Simulation summary

r2SCAN+D3(BJ) predicts that CuAsO4 (space group C2/m) has a unit cell volume (Z = 2) of 125.8 Å³.
optB86b-vdW predicts that the Na-Ba-Ir compound NaBa$_2$Ir (space group No. 63) has a unit cell volume of 556.2 Å³ and a number of formula units Z of 4.
PET-OMat-S (machine-learned potential) gives Ca2Mg3Y (space group P4/mmm) a unit cell volume (Z = 1) of 178.7 Å³.
HSE06 predicts that AlGaIn2Se2Te2 (space group P1, No. 1) has a cell volume of 243.3 Å³ and a number of formula units Z of 1.
BEEF-vdW predicts that cesium magnesium tin silicide (Cs$_4$Mg$_2$SnSi) (space group No. 38) has a unit-cell volume (16 atoms) of 759.6 Å³.
PET-OMat-S (machine-learned potential) gives ZrBeSi (space group P63/mmc) a volume of the unit cell (Z = 2) of 87.81 Å³ and a volume per atom of 14.63 Å³.
r2SCAN gives F$_3$Ga$_2$Na$_3$O$_8$P$_2$ (space group No. 63) a unit cell volume (Z = 4) of 843.8 Å³ and a volume per atom of 11.72 Å³.
r2SCAN predicts that AlFSiSr (space group No. 156) has a unit cell volume of 81.92 Å³, a number of atoms in the cell of 4 and a volume per atom of 20.48 Å³.
PBE predicts that CGeSn$_2$ (space group No. 115) has a cell volume V (Z = 1) of 89.97 Å³ and a volume per atom of 22.49 Å³.
PBEsol gives scandium indium aluminum nitride (ScInAl$_2$N$_4$) (space group No. 160) a conventional cell volume (hexagonal axes) of 242.3 Å³ and a number of atoms in the cell of 24.
BEEF-vdW gives HfZrCoSi2 (space group I-4m2) a volume of the conventional unit cell (10 atoms) of 167.4 Å³.
r2SCAN predicts that strontium mercury silicide (Sr$_5$HgSi$_2$) (space group No. 140) has a conventional cell volume (Z = 4) of 1095 Å³ and a volume per atom of 34.23 Å³.
rev-vdW-DF2 predicts that NaH (sodium hydride) (space group No. 225) has a unit cell volume (8 atoms) of 108.3 Å³ and a volume per atom of 13.54 Å³.
TPSS predicts that As$_2$Sb$_2$SeTe$_5$ (space group No. 6) has a conventional cell volume of 304.9 Å³ and a number of atoms in the cell of 10.
PBEsol+D3(BJ) gives NaAlH4 (space group I41/a) a unit cell volume (Z = 4) of 246.4 Å³.
PBEsol gives sodium strontium osmium sulfide (NaSr$_2$OsS$_6$) (space group No. 225) a unit-cell volume (40 atoms) of 882.1 Å³.
PBEsol predicts that Hg$_5$Se$_2$Te$_3$ (space group No. 119) has a conventional cell volume of 647.4 Å³ and a number of formula units Z of 2.
GFN1-xTB (tight binding) predicts that CGe$_5$Si$_4$ (space group No. 44) has a unit cell volume (20 atoms) of 404.3 Å³.
r2SCAN+rVV10 predicts that orthorhombic chromium monoboride has a cell volume (8 atoms) of 65.76 Å³.
EAM (force field) predicts that the Fe-Pt-Pd compound Fe$_2$PtPd (space group No. 47) has a volume of the conventional unit cell of 52.02 Å³, a number of formula units Z of 1 and a volume per atom of 13.00 Å³.
r2SCAN gives Rh2Sn (space group Pnma) a unit cell volume of 189.1 Å³, a number of formula units Z of 4 and a volume per atom of 15.76 Å³.
r2SCAN+U predicts that Li5V(PO4)2F2 (space group P21/c) has a conventional cell volume of 708.5 Å³ and a number of formula units Z of 4.
r2SCAN gives eta-AuSn4 (space group Ccce) a unit cell volume of 510.7 Å³ and a number of formula units Z of 4.
r2SCAN gives CSi$_3$ (space group No. 5) a volume of the conventional unit cell of 238.1 Å³ and a number of atoms in the cell of 16.